| compound | symmetry | functional | strain at the best simple match to SrTiO3(111) that keeps its symmetry [%] |
|---|---|---|---|
| In<sub>3</sub>ZrSn<sub>3</sub>O<sub>12</sub> | No. 146 | DFT (r2SCAN) | 0.3 |